When intermetallic Ba4MgAg3 in Pmm2, #25 is calculated with r2SCAN, the cell volume V (8 atoms) is 308.9 Å³ and the volume per atom is 38.61 Å³. When MgGa2Se4 in I-4 is calculated with PBE, the unit cell volume is 369.6 Å³ and the number of atoms in the cell is 14. When the strontium platinum silicide Sr4Pt4Si in P42/n, #86 is calculated with r2SCAN, the unit-cell volume (18 atoms) is 468.0 Å³. When γ′-Ni3Al in Pm-3m, #221 is calculated with r2SCAN, the unit cell volume is 43.85 Å³ and the number of formula units Z is 1. When intermetallic NbMnCo2 in Fm-3m, #225 is calculated with r2SCAN, the unit cell volume is 212.2 Å³, the number of atoms in the cell is 16 and the volume per atom is 13.26 Å³. When orthorhombic PtSi in Pnma is calculated with r2SCAN, the cell volume V is 120.6 Å³ and the number of atoms in the cell is 8. When cubic SrF2 in Fm-3m is calculated with PBEsol, the volume of the unit cell (12 atoms) is 190.8 Å³. We ran LDA on TaTe3 in P21/m and found that its conventional cell volume is 418.2 Å³, its number of formula units Z is 4 and its volume per atom is 26.14 Å³. When rhombohedral CdSnO3 is calculated with PBEsol, the volume of the conventional unit cell (hexagonal axes, Z = 6) is 389.3 Å³. We ran r2SCAN on intermetallic Y8Al in I4/mmm, #139 and found that its volume of the conventional unit cell is 560.2 Å³ and its number of atoms in the cell is 18. We ran r2SCAN on the hafnium copper telluride Hf6CuTe2 in P-62m, #189 and found that its volume of the unit cell (Z = 1) is 185.8 Å³. We ran EAM (force field) on Mo3Ni2 in C2/m and found that its volume of the conventional unit cell (Z = 2) is 143.1 Å³. We ran PBEsol on Sr2SeSO6 in Pm, #6 and found that its unit cell volume (10 atoms) is 145.1 Å³. We ran r2SCAN on SrNb5O13 in Pbcm and found that its unit cell volume (76 atoms) is 998.6 Å³. We ran HSE06 on intermetallic Sc2Ru3Pt in R-3m, #166 and found that its unit-cell volume (hexagonal axes) is 293.6 Å³, its number of formula units Z is 3 and its volume per atom is 16.31 Å³. When the titanium rhodium bismuth arsenide Ti2Rh2BiAs in P-4m2, #115 is calculated with HSEsol, the cell volume is 106.4 Å³ and the number of atoms in the cell is 6. We ran rev-vdW-DF2 on the indium zinc oxide In2Zn2O5 in P-3m1, #164 and found that its cell volume V (9 atoms) is 109.1 Å³. We ran r2SCAN on the magnesium zinc mercury telluride MgZn2Hg2Te5 in Imm2, #44 and found that its conventional cell volume is 645.1 Å³ and its number of formula units Z is 2. When the magnesium lanthanum indium silicide Mg2LaInSi in I4mm, #107 is calculated with PBEsol, the unit cell volume is 233.5 Å³ and the number of atoms in the cell is 10. When GaAl4N2As3 in R3m, #160 is calculated with r2SCAN, the volume of the conventional unit cell (hexagonal axes, 30 atoms) is 529.5 Å³. We ran GFN1-xTB (tight binding) on Pb3ZnSe3Te in R3m, #160 and found that its volume of the conventional unit cell (hexagonal axes) is 621.2 Å³, its number of formula units Z is 3 and its volume per atom is 25.88 Å³. When CuPt-ordered Ga2PAs is calculated with PBEsol, the unit-cell volume (hexagonal axes) is 260.3 Å³ and the number of formula units Z is 3. When the hafnium nickel phosphide Hf4NiP in P4/mcc, #124 is calculated with r2SCAN, the cell volume V (Z = 2) is 213.6 Å³ and the volume per atom is 17.80 Å³. We ran HSE06 on Be2Si2As3P in C2, #5 and found that its cell volume V is 292.0 Å³ and its number of atoms in the cell is 16.